DFT results

compound & symmetry & functional & result \\
\hline
NaAc$_3$CdO$_6$ & #160 & r2SCAN & volume of the unit cell (hexagonal axes) 580.1 Å³; number of atoms in the cell 33; volume per atom 17.58 Å³ \\
ordered Pt$_5$In$_{0.5}$Ga$_{2.5}$ & #10 & PET-OMat-S (machine-learned potential) & volume of the unit cell (16 atoms) 252.1 Å³ \\
TaWPt$_6$ & #187 & r2SCAN & volume of the unit cell 123.5 Å³; number of formula units Z 1 \\
In2Al2AsPSb2 & Pm & PET-MAD-S 1.6 (machine-learned potential) & volume of the unit cell 224.0 Å³; number of atoms in the cell 8; volume per atom 28.00 Å³ \\
MgGa2Se4 & I-42m & PBEsol & volume of the unit cell (14 atoms) 345.7 Å³ \\
In$_6$P$_5$As & #5 & HSE06 & volume of the unit cell 627.2 Å³; number of atoms in the cell 24 \\
RbAlSbH & #156 & HSE06 & volume of the unit cell 107.9 Å³; number of formula units Z 1 \\
Li$_2$FeF$_4$ & #139 & r2SCAN+U & volume of the unit cell 144.8 Å³; number of atoms in the cell 14; volume per atom 10.34 Å³ \\
Ag$_2$CdSiSe$_2$S$_2$ & #5 & r2SCAN & volume of the unit cell (Z = 2) 381.3 Å³ \\
L10 CoPt & - & MEAM (force field) & volume of the unit cell (Z = 1) 27.01 Å³ \\
calcium triphosphide & #2 & r2SCAN & volume of the unit cell 162.2 Å³; number of atoms in the cell 8 \\
SnGe$_2$ & #12 & PBEsol & volume of the unit cell 319.1 Å³; number of formula units Z 4 \\
Sr$_2$Ag$_2$PBi & #156 & r2SCAN & volume of the unit cell 161.8 Å³; number of formula units Z 1 \\
CrMoN3 & P4/nmm & r2SCAN & volume of the unit cell 113.4 Å³; number of atoms in the cell 10 \\
Sc$_7$Ge$_2$S$_6$ & #225 & r2SCAN & volume of the unit cell (Z = 4) 1189 Å³; volume per atom 19.81 Å³ \\
ordered In$_{0.25}$Al$_{0.75}$P & #115 & MACE-MPA-0 (machine-learned potential) & volume of the unit cell 176.5 Å³; number of atoms in the cell 8 \\
YCuGa5 & P4/mmm & PBEsol & volume of the unit cell 122.5 Å³; number of atoms in the cell 7 \\
RuRh$_3$Al$_4$ & #123 & revTPSS & volume of the unit cell (8 atoms) 105.6 Å³ \\
RbCo$_2$F$_6$ & #216 & r2SCAN+U & volume of the unit cell 506.5 Å³; number of formula units Z 4 \\
LaZn$_3$Al & #107 & PBEsol & volume of the unit cell (10 atoms) 191.9 Å³ \\
cubic potassium cadmium fluoride & #221 & TPSS & volume of the unit cell (5 atoms) 88.10 Å³ \\
Sr$_4$Bi$_2$O & #139 & r2SCAN+rVV10 & volume of the unit cell (Z = 2) 436.1 Å³; volume per atom 31.15 Å³ \\
K2MnAs2O7 & P-421m & PBE+U & volume of the unit cell 427.2 Å³; number of formula units Z 2; volume per atom 17.80 Å³ \\
Ti2C & P-3m1 & mBEEF & volume of the unit cell 39.13 Å³; number of atoms in the cell 3 \\
La$_{12}$Y$_{11}$BiO$_{24}$(O$_2$)$_{12}$ & #8 & r2SCAN & volume of the unit cell 2048 Å³; number of formula units Z 2; volume per atom 14.22 Å³ \\
Pd$_{2}$PrSn$_{4}$ & Cmcm & r2SCAN+rVV10 & volume of the unit cell 633.1 Å³; number of formula units Z 4 \\
LaPd$_2$Au$_4$ & #139 & r2SCAN & volume of the unit cell (14 atoms) 268.3 Å³ \\
ScCuSn & #186 & PBEsol & volume of the unit cell 111.2 Å³; number of atoms in the cell 6 \\
PtSeTe & #156 & PBEsol & volume of the unit cell 65.50 Å³; number of atoms in the cell 3 \\
V$_3$FeO$_6$ & #146 & HSE03 & volume of the unit cell (hexagonal axes) 305.2 Å³; number of atoms in the cell 30 \\
Ta$_2$CrRh$_9$ & #164 & r2SCAN & volume of the unit cell 170.2 Å³; number of formula units Z 1; volume per atom 14.18 Å³ \\
Au$_2$AgSb$_2$Sn & #115 & BEEF-vdW & volume of the unit cell 155.2 Å³; number of atoms in the cell 6 \\